First-principles data

DFT-HSE06 run on rutile titanium(IV) oxide, pair made of an Al atom occupying a Ti lattice site and a Nb atom occupying a Ti lattice site (remark: sensitive to the host's soft mode) finished: E_bind for (Al_Ti-Nb_Ti)^{••} formed from Al_Ti^{•} + Nb_Ti^{•} (isolated defects minus complex) = 0.05 eV, E_bind for (Al_Ti-Nb_Ti)^{•} formed from Al_Ti^{×} + Nb_Ti^{•} (isolated defects minus complex) = 0.06 eV, E_bind for (Al_Ti-Nb_Ti)^{×} formed from Al_Ti′ + Nb_Ti^{•} (isolated defects minus complex) = 0.02 eV, E_bind for (Al_Ti-Nb_Ti)′ formed from Al_Ti′ + Nb_Ti^{×} (isolated defects minus complex) = 0.11 eV
PBE0 run on monoclinic zirconium(IV) oxide (P21/c), pair made of a La atom occupying a Zr lattice site and a Sr atom occupying a Zr lattice site (remark: the host may rearrange around La_Zr–Sr_Zr(0); the host may rearrange around Sr_Zr(0)) finished: E_bind for (La_Zr-Sr_Zr)^{×} formed from La_Zr^{×} + Sr_Zr^{×} (isolated defects minus complex) = 0.81 eV
DFT-r2SCAN run on zinc monoselenide, pair made of a Cl atom occupying a Se lattice site and a Cl atom occupying a Se lattice site finished: E_bind for (Cl_Se-Cl_Se)^{••} formed from Cl_Se^{•} + Cl_Se^{•} (isolated defects minus complex) = -0.36 eV
PBE0 run on monoclinic HfO2 (P21/c), Sn on Hf's site next to interstitial F (remark: Sn_Hf–F_i(+1) can rearrange into a lower defect; Sn_Hf–F_i(+1) is lower with its parts further apart; Sn_Hf–F_i can rearrange into a lower defect; F_i(+1) can rearrange into a lower defect; F_i can rearrange into a lower defect) finished: E_bind for (Sn_Hf-F_i)^{•} formed from Sn_Hf^{×} + F_i^{•} (isolated defects minus complex) = 0.05 eV
PBE0 run on ordered Hf0.5Zr0.5O2 (Pc), pair made of an Al atom occupying a Zr lattice site and a Ga atom occupying a Hf lattice site, chemically ordered alloy (remark: some electrons of Al_Zr–Ga_Hf(-4) may be the host's own; the host may rearrange around Al_Zr–Ga_Hf(-4); some electrons of Ga_Hf(-3) may be the host's own; the host may rearrange around Ga_Hf(-3)) finished: E_bind for (Al_Zr-Ga_Hf)′′′′ formed from Al_Zr′ + Ga_Hf′′′ (isolated defects minus complex) = -0.06 eV
PBE0 run on cubic diindium trioxide, pair made of a C atom occupying an O lattice site and F at an interstitial site (remark: C_O–F_i(+3) can rearrange into a lower defect; C_O–F_i(+3) may not be converged; the host may rearrange around C_O(+4); F_i can rearrange into a lower defect) finished: E_bind for (C_O-F_i)^{•••} formed from C_O^{••••} + F_i′ (isolated defects minus complex) = 1.27 eV
DFT-r2SCAN run on elemental silicon, pair made of substitutional As and substitutional P finished: E_bind for (As_Si-P_Si)^{••} formed from As_Si^{•} + P_Si^{•} (isolated defects minus complex) = -0.78 eV
PBE0 run on zircon-type ZrSiO4, pair made of an Al atom occupying a Si lattice site and a N atom occupying an O lattice site finished: E_bind for (Al_Si-N_O)′ formed from Al_Si′ + N_O^{×} (isolated defects minus complex) = -0.24 eV, E_bind for (Al_Si-N_O)′′ formed from Al_Si′ + N_O′ (isolated defects minus complex) = -0.88 eV
DFT-HSE06 run on germanium, pair made of substitutional B and substitutional In finished: E_bind for (B_Ge-In_Ge)′′ formed from B_Ge′ + In_Ge′ (isolated defects minus complex) = -0.15 eV
DFT-HSE06 run on cubic carbon (Fd-3m), pair made of substitutional Ge and substitutional O finished: E_bind for (Ge_C-O_C)^{••} formed from Ge_C^{×} + O_C^{••} (isolated defects minus complex) = 1.95 eV, E_bind for (Ge_C-O_C)^{•} formed from Ge_C^{×} + O_C^{•} (isolated defects minus complex) = 2.03 eV, E_bind for (Ge_C-O_C)^{×} formed from Ge_C^{×} + O_C^{×} (isolated defects minus complex) = 2.02 eV, E_bind for (Ge_C-O_C)′ formed from Ge_C^{×} + O_C′ (isolated defects minus complex) = 2.47 eV, E_bind for (Ge_C-O_C)′′ formed from Ge_C^{×} + O_C′′ (isolated defects minus complex) = 3.14 eV
DFT-HSE06 run on wurtzite GaN (P63mc), C on Ga's site next to interstitial F (remark: C_Ga–F_i can rearrange into a lower defect; F_i can rearrange into a lower defect) finished: E_bind for EF = Ev + Eg/2 (isolated defects minus complex) = 1.51 eV, E_bind for n-type limit, EF = Ec (isolated defects minus complex) = 1.51 eV, E_bind for neutral pair from neutral constituents (isolated defects minus complex) = 4.03 eV
DFT-r2SCAN run on indium monophosphide, pair made of a Se atom occupying a P lattice site and H at an interstitial site finished: E_bind for (Se_P-H_i)^{••} formed from Se_P^{•} + H_i^{•} (isolated defects minus complex) = -0.40 eV, E_bind for (Se_P-H_i)^{×} formed from Se_P^{•} + H_i′ (isolated defects minus complex) = 0.56 eV
DFT-HSE06 run on 4H-carborundum (P63mc), pair made of an Al atom occupying a Si lattice site and an As atom occupying a Si lattice site finished: E_bind for p-type limit, EF = Ev (isolated defects minus complex) = 0.28 eV, E_bind for EF = Ev + Eg/2 (isolated defects minus complex) = 0.45 eV, E_bind for n-type limit, EF = Ec (isolated defects minus complex) = 0.45 eV, E_bind for neutral pair from neutral constituents (isolated defects minus complex) = 3.42 eV
DFT-HSE06 run on alpha-aluminum(III) oxide, pair made of a Cl atom occupying an O lattice site and a F atom occupying an O lattice site (remark: a lower state of Cl_O–F_O(+3) may be missing) finished: E_bind for p-type limit, EF = Ev (isolated defects minus complex) = 0.25 eV
DFT-HSE06 run on gallium monoarsenide, pair made of a Zn atom occupying a Ga lattice site and the Ga vacancy (remark: Zn_Ga–v_Ga(0) can rearrange into a lower defect; the host may rearrange around Zn_Ga–v_Ga(0); Zn_Ga–v_Ga can rearrange into a lower defect; v_Ga can rearrange into a lower defect) finished: E_bind for (Zn_Ga-V_Ga)^{×} formed from Zn_Ga′ + V_Ga^{×} + h⁺ (isolated defects minus complex) = 0.43 eV
DFT-HSE06 run on zinc-blende GaP (F-43m), Cd on Ga's site next to Te on P's site finished: E_bind for (Cd_Ga-Te_P)^{×} formed from Cd_Ga′ + Te_P^{•} (isolated defects minus complex) = 0.49 eV
DFT-HSE06 run on α-quartz silicon(IV) oxide (P3221), pair made of an Al atom occupying a Si lattice site and the O vacancy finished: E_bind for p-type limit, EF = Ev (isolated defects minus complex) = 1.46 eV, E_bind for EF = Ev + Eg/2 (isolated defects minus complex) = 0.09 eV, E_bind for n-type limit, EF = Ec (isolated defects minus complex) = 0.05 eV, E_bind for neutral pair from neutral constituents (isolated defects minus complex) = 2.34 eV
PBE0 run on rutile GeO2 (P42/mnm), Ga on Ge's site next to Sb on Ge's site finished: E_bind for (Ga_Ge-Sb_Ge)^{×} formed from Ga_Ge′ + Sb_Ge^{•} (isolated defects minus complex) = 0.43 eV
DFT-HSE06 run on rhombohedral LaAlO3 (R-3c), Hf on Al's site next to a vacancy of Al (remark: a level of Hf_Al–v_Al may be missing) finished: E_bind for neutral pair from neutral constituents (isolated defects minus complex) = 4.24 eV
DFT-HSE06 run on HfSiO4 (I41/amd), Al on Si's site next to F on O's site (remark: Al_Si–F_O(-2) has rearranged away from the named sites; the host may rearrange around Al_Si–F_O(-2); the host may rearrange around F_O(-1)) finished: E_bind for (Al_Si-F_O)′′ formed from Al_Si′ + F_O′ (isolated defects minus complex) = -0.73 eV
DFT-HSE06 run on beta-gallium sesquioxide, pair made of a Li atom occupying a Ga lattice site and a S atom occupying an O lattice site finished: E_bind for (Li_Ga-S_O)^{••} formed from Li_Ga^{×} + S_O^{••} (isolated defects minus complex) = 4.23 eV, E_bind for (Li_Ga-S_O)^{×} formed from Li_Ga′′ + S_O^{••} (isolated defects minus complex) = 2.29 eV, E_bind for (Li_Ga-S_O)′′ formed from Li_Ga′′ + S_O^{×} (isolated defects minus complex) = 0.32 eV
DFT-HSE06 run on β-trisilicon tetranitride, pair made of a Ge atom occupying a Si lattice site and a Mg atom occupying a Si lattice site (remark: Ge_Si–Mg_Si(-2) is lower with its parts further apart) finished: E_bind for EF = Ev + Eg/2 (isolated defects minus complex) = -0.10 eV
DFT-r2SCAN run on rutile tin(IV) oxide, pair made of a Ta atom occupying a Sn lattice site and the Sn vacancy (remark: Ta_Sn–v_Sn(+1) can rearrange into a lower defect; the host may rearrange around Ta_Sn–v_Sn(+1); Ta_Sn–v_Sn can rearrange into a lower defect; v_Sn(0) can rearrange into a lower defect; the host may rearrange around v_Sn(0); v_Sn can rearrange into a lower defect) finished: E_bind for (Ta_Sn-V_Sn)^{•} formed from Ta_Sn^{•} + V_Sn^{×} (isolated defects minus complex) = 1.31 eV
DFT-HSE06 run on 2H-tungsten(IV) selenide (P63/mmc), pair made of a Nb atom occupying a W lattice site and H at an interstitial site finished: E_bind for p-type limit, EF = Ev (isolated defects minus complex) = 0.67 eV, E_bind for EF = Ev + Eg/2 (isolated defects minus complex) = 0.67 eV, E_bind for n-type limit, EF = Ec (isolated defects minus complex) = 0.39 eV, E_bind for neutral pair from neutral constituents (isolated defects minus complex) = 1.84 eV